1. Ag3CuF6 (P-1, #2): r2SCAN+U total magnetic moment 0.00 μB per formula unit
2. magnesium aluminate (MgAl2O4) (Imma, #74): r2SCAN+U magnetic moment 0.00 μB per formula unit
3. Na7Cr2Cl11 (C2): r2SCAN+U (remark: the magnetic order is undecided) magnetic moment per formula unit 8.0 μB
4. OsTlCl6 (R-3m, #166): HSE12 magnetic moment 0.00 μB per formula unit
5. Al3Ge (Cmcm, #63): r²SCAN net moment 0.00 μB/formula unit
6. CoPtPd2 (I-4m2, #119): r²SCAN (remark: another spin order may be lower) net magnetic moment 3.02 μB per formula unit
7. Mn2GeI6 (P-31m, #162): SCAN+rVV10 (remark: not the ground state) total spin moment 10.00 μB per formula unit
8. Ba4Sr8Ca (R-3m, #166): r2SCAN+rVV10 net magnetic moment 0.00 μB/formula unit
9. double perovskite Ba2MnMoO6 (Fm-3m, #225): MS2 (remark: other calculations of this phase find no net moment) magnetic moment 1.0 μB/formula unit
10. BaNi3Se4 (Pc, #7): r²SCAN magnetic moment 0.00 μB per formula unit
11. HfMo2TiO8 (P2/m, #10): SCAN (remark: another spin order may be lower) total spin moment 4.00 μB per formula unit
12. Rb4SnSeCl4 (P2_1/m, #11): r2SCAN+rVV10 magnetic moment 0.00 μB/formula unit
13. CdSiN2 (I-42d, #122): HSEsol total magnetic moment 0.00 μB per formula unit
14. ScIrGa (P-62m, #189): r²SCAN net moment per formula unit 0.00 μB
15. Ca2Cu (Pnma, #62): rev-vdW-DF2 total magnetic moment per formula unit 0.00 μB
16. Co2GaGe (Fm-3m, #225): DFT-LDA magnetic moment 1.11 μB/formula unit